With r²SCAN, we obtain for InTe (space group P63/mmc) a unit cell volume (8 atoms) of 300.9 Å³ and a volume per atom of 37.61 Å³.
With r²SCAN, we obtain for In2TeS (space group R3m) a cell volume (hexagonal axes) of 387.1 Å³ and a number of formula units Z of 3.
With HSE06+D3, we obtain for SOF2 (space group Cm) a unit cell volume (Z = 2) of 145.5 Å³.
Calculations on Nb2CAs MAX phase (space group P63/mmc) with r²SCAN yield a unit cell volume (Z = 2) of 115.0 Å³.
With LDA, we obtain for Sb2Se2Te (space group R3m) a cell volume V (hexagonal axes) of 411.4 Å³ and a number of formula units Z of 3.
Calculations on SnGeC4 (space group P3m1) with HSE06 yield a conventional cell volume (12 atoms) of 130.7 Å³ and a volume per atom of 10.89 Å³.
With r2SCAN+rVV10, we obtain for Rb5O2Br (space group Cmcm) a unit cell volume (Z = 4) of 994.6 Å³.
With r2SCAN+rVV10, we obtain for GeSiSe4 (space group P-42m) a cell volume (6 atoms) of 152.6 Å³ and a volume per atom of 25.43 Å³.
Calculations on hcp Nb (space group P63/mmc) with GGA-PBE yield a cell volume of 37.19 Å³, a number of atoms in the cell of 2 and a volume per atom of 18.60 Å³.
With GGA-PBEsol, we obtain for BaMg2AsBi (space group Cm) a conventional cell volume (Z = 2) of 297.7 Å³.
Calculations on BaCaF4 (space group R-3m) with SevenNet-0 (machine-learned potential) yield a volume of the conventional unit cell (hexagonal axes) of 313.0 Å³ and a number of formula units Z of 3.
With optB86b-vdW, we obtain for Au4P2S6 (space group P-1) a unit-cell volume (Z = 1) of 271.4 Å³.
Calculations on Ag5F4Br (space group I4/m) with r²SCAN yield a cell volume V of 328.1 Å³ and a number of atoms in the cell of 20.
With r2SCAN+rVV10, we obtain for Si5Ge2C (space group P-42m) a volume of the unit cell (8 atoms) of 141.8 Å³ and a volume per atom of 17.72 Å³.
With r2SCAN+U, we obtain for CsUNb2O8 (space group P-3m1) a unit cell volume of 262.9 Å³ and a number of atoms in the cell of 12.
Calculations on BaSrHf2O6 (space group Cmcm) with r²SCAN yield a volume of the unit cell (40 atoms) of 561.8 Å³.
Calculations on wurtzite ZnS (space group P63mc) with SevenNet-0 (machine-learned potential) yield a cell volume (4 atoms) of 81.06 Å³.
With r²SCAN, we obtain for Nb2Fe3Sn2 (space group R3m) a volume of the conventional unit cell (hexagonal axes) of 325.8 Å³ and a number of atoms in the cell of 21.
With r²SCAN, we obtain for Cu24AsSe9S2 (space group P1) a unit cell volume (36 atoms) of 591.1 Å³.
With r²SCAN, we obtain for FeCoPt (space group I4mm) a cell volume of 77.58 Å³, a number of formula units Z of 2 and a volume per atom of 12.93 Å³.
Calculations on W2GeSiO8 (space group Cmm2) with GGA-PBEsol yield a unit-cell volume of 235.7 Å³, a number of formula units Z of 2 and a volume per atom of 9.820 Å³.
With vdW-DF2, we obtain for HfZrPt2Se4Te4 (space group Cm) a conventional cell volume of 723.3 Å³, a number of formula units Z of 2 and a volume per atom of 30.14 Å³.
Calculations on WSiC2 (space group R3m) with PET-OMAD-S (machine-learned potential) yield a unit cell volume (hexagonal axes, Z = 3) of 137.8 Å³.
With r²SCAN, we obtain for BaSrAsI (space group P-3m1) a unit cell volume of 314.3 Å³ and a number of formula units Z of 2.